r2SCAN+U gives Y3Mn2Sb3O14 in R-3m an electron density of states mass of 0.26 m_e, an effective density of conduction states at 300 K of 3.4e+18 per cm³, a distance to the next conduction band of its spin of 2.02 eV, a distance to the conduction bottom of the other spin of 0.11 eV, a hole mass of 11 m_e and a hole density of states mass of 13 m_e.
r2SCAN+rVV10 predicts that Sr<sub>2</sub>NBr in P6<sub>3</sub>/mmc has an electron density of states mass of 1.6 m_e, an effective density of conduction states at 300 K of 4.8e+19 per cm³, a distance to the next conduction band of 0.20 eV, a hole mass of 15 m_e, a hole density of states mass of 28 m_e and an effective density of valence states at 300 K of 3.7e+21 per cm³.
r²SCAN gives PbMgS<sub>2</sub> in R-3m an electron density of states mass of 0.94 m_e, an effective density of conduction states at 300 K of 2.3e+19 per cm³, a distance to the next conduction band of 1.75 eV, a hole mass of 0.37 m_e, a hole density of states mass of 0.39 m_e and an effective density of valence states at 300 K of 6.2e+18 per cm³.
r2SCAN+rVV10 predicts that C<sub>10</sub>H<sub>11</sub>ClN<sub>3</sub>O<sub>4</sub>P in P-1 has an electron density of states mass of 7.4 m_e, an effective density of conduction states at 300 K of 5.1e+20 per cm³, a distance to the next conduction band of 0.00 eV, a hole mass of 17 m_e, a hole density of states mass of 10 m_e and an effective density of valence states at 300 K of 8e+20 per cm³.
r2SCAN+rVV10 gives LiBaLuSe<sub>3</sub> in Cmcm an electron density of states mass of 0.48 m_e, an effective density of conduction states at 300 K of 8.5e+18 per cm³, a distance to the next conduction band of 0.68 eV, a hole mass of 0.68 m_e, a hole density of states mass of 0.90 m_e and an effective density of valence states at 300 K of 2.1e+19 per cm³.
r2SCAN+rVV10 gives Cs<sub>2</sub>Li<sub>2</sub>NpS<sub>4</sub> in C2/m an electron density of states mass of 10 m_e, an effective density of conduction states at 300 K of 7.9e+20 per cm³, a distance to the next conduction band of its spin of 0.01 eV, a hole mass of 5.2 m_e, a hole density of states mass of 5.6 m_e and an effective density of valence states at 300 K of 3.3e+20 per cm³.
r2SCAN+U gives CoPuO4(OH)2 in P-1 an electron density of states mass of 3.4 m_e, an effective density of conduction states at 300 K of 1.6e+20 per cm³, a distance to the next conduction band of its spin of 0.18 eV, a distance to the conduction bottom of the other spin of 0.57 eV, a hole mass of 2.7 m_e and a hole density of states mass of 3.5 m_e.
r2SCAN+rVV10 gives RbLi₂Br₂Cl in Cmcm an electron density of states mass of 0.40 m_e, an effective density of conduction states at 300 K of 6.3e+18 per cm³, a distance to the next conduction band of 0.77 eV, a hole mass of 2.7 m_e, a hole density of states mass of 7.3 m_e and an effective density of valence states at 300 K of 4.9e+20 per cm³.
r2SCAN+rVV10 predicts that ZrNBr in R-3m has an electron density of states mass of 2.8 m_e, an effective density of conduction states at 300 K of 1.2e+20 per cm³, a distance to the next conduction band of 1.12 eV, a hole mass of 1.0 m_e, a hole density of states mass of 1.1 m_e and an effective density of valence states at 300 K of 3.1e+19 per cm³.
r²SCAN gives LiAgPuS<sub>3</sub> in P2<sub>1</sub>/m an electron density of states mass of 11 m_e, an effective density of conduction states at 300 K of 9.6e+20 per cm³, a distance to the next conduction band of its spin of 0.00 eV, a hole mass of 2.2 m_e, a hole density of states mass of 2.9 m_e and an effective density of valence states at 300 K of 1.2e+20 per cm³.
r2SCAN+rVV10 gives Li<sub>2</sub>PbHgBr<sub>6</sub> in R3 an electron density of states mass of 5.8 m_e, an effective density of conduction states at 300 K of 3.5e+20 per cm³, a distance to the next conduction band of 1.76 eV, a hole mass of 2.1 m_e, a hole density of states mass of 7.5 m_e and an effective density of valence states at 300 K of 5.1e+20 per cm³.
r²SCAN gives RaTeO<sub>3</sub> in P2<sub>1</sub>/m an electron density of states mass of 3.9 m_e, an effective density of conduction states at 300 K of 1.9e+20 per cm³, a distance to the next conduction band of 0.91 eV, a hole mass of 1.8 m_e, a hole density of states mass of 4.0 m_e and an effective density of valence states at 300 K of 2e+20 per cm³.
r²SCAN predicts that Cs<sub>2</sub>KCrH<sub>6</sub> in Fm-3m has an electron density of states mass of 5.0 m_e, an effective density of conduction states at 300 K of 2.8e+20 per cm³, a distance to the next conduction band of its spin of 0.11 eV, a hole density of states mass of 39 m_e, an effective density of valence states at 300 K of 6.1e+21 per cm³ and a distance to the next valence band of its spin of 0.00 eV.
r2SCAN+rVV10 predicts that RbErCdBr6 in P-31c has an electron density of states mass of 0.90 m_e, an effective density of conduction states at 300 K of 2.1e+19 per cm³, a distance to the next conduction band of 0.00 eV, a hole mass of 6.6 m_e, a hole density of states mass of 9.2 m_e and an effective density of valence states at 300 K of 7e+20 per cm³.
r2SCAN+U predicts that Ca<sub>2</sub>NiIrO<sub>6</sub> in C2/m has an electron density of states mass of 4.6 m_e, an effective density of conduction states at 300 K of 2.5e+20 per cm³, a distance to the next conduction band of its spin of 0.11 eV, a hole mass of 2.2 m_e, a hole density of states mass of 2.8 m_e and an effective density of valence states at 300 K of 1.2e+20 per cm³.
r2SCAN+rVV10 predicts that Cs2ReBr5F in I4mm has an electron density of states mass of 10 m_e, an effective density of conduction states at 300 K of 8.4e+20 per cm³, a distance to the next conduction band of its spin of 0.15 eV, a hole mass of 3.3 m_e, a hole density of states mass of 4.0 m_e and an effective density of valence states at 300 K of 2e+20 per cm³.
r2SCAN+rVV10 predicts that Cs2SrCaBi2 in P-4m2 has an electron density of states mass of 0.19 m_e, an effective density of conduction states at 300 K of 2.1e+18 per cm³, a distance to the next conduction band of 0.52 eV, a hole mass of 5.5 m_e, a hole density of states mass of 15 m_e and an effective density of valence states at 300 K of 1.5e+21 per cm³.
r²SCAN predicts that NbCoRuSn in F-43m has an electron density of states mass of 0.51 m_e, an effective density of conduction states at 300 K of 9.2e+18 per cm³, a distance to the next conduction band of its spin of 0.36 eV, a distance to the conduction bottom of the other spin of 0.13 eV, a hole mass of 1.4 m_e and a hole density of states mass of 6.4 m_e.
r²SCAN predicts that Lu<sub>2</sub>O<sub>2</sub>(O<sub>2</sub>) in C2/m has an electron density of states mass of 6.3 m_e, an effective density of conduction states at 300 K of 3.9e+20 per cm³, a distance to the next conduction band of 0.34 eV, a hole mass of 2.2 m_e, a hole density of states mass of 3.9 m_e and an effective density of valence states at 300 K of 2e+20 per cm³.
r²SCAN gives BiScUO6 in P-31c an electron density of states mass of 24 m_e, an effective density of conduction states at 300 K of 3e+21 per cm³, a distance to the next conduction band of 0.00 eV, a hole mass of 1.3 m_e, a hole density of states mass of 1.5 m_e and an effective density of valence states at 300 K of 4.5e+19 per cm³.
r2SCAN+rVV10 gives Na<sub>2</sub>UPu<sub>2</sub>Se<sub>6</sub> in C2/m an electron density of states mass of 10 m_e, an effective density of conduction states at 300 K of 8.5e+20 per cm³, a distance to the next conduction band of its spin of 0.00 eV, a distance to the conduction bottom of the other spin of 0.97 eV, a hole mass of 1.7 m_e and a hole density of states mass of 2.5 m_e.
r²SCAN predicts that Cs3Rh2H9 in P63/mmc has an electron density of states mass of 5.0 m_e, an effective density of conduction states at 300 K of 2.8e+20 per cm³, a distance to the next conduction band of 0.16 eV, a hole mass of 21 m_e, a hole density of states mass of 10 m_e and an effective density of valence states at 300 K of 8.4e+20 per cm³.
r²SCAN gives Li3TlRh2O6 in C2/m an electron density of states mass of 1.1 m_e, an effective density of conduction states at 300 K of 2.8e+19 per cm³, a distance to the next conduction band of 0.41 eV, a hole mass of 3.8 m_e, a hole density of states mass of 5.4 m_e and an effective density of valence states at 300 K of 3.1e+20 per cm³.
r2SCAN+rVV10 gives RbPdHCl<sub>6</sub> in P-1 an electron density of states mass of 2.4 m_e, an effective density of conduction states at 300 K of 9.5e+19 per cm³, a distance to the next conduction band of 0.33 eV, a hole mass of 2.2 m_e, a hole density of states mass of 5.3 m_e and an effective density of valence states at 300 K of 3.1e+20 per cm³.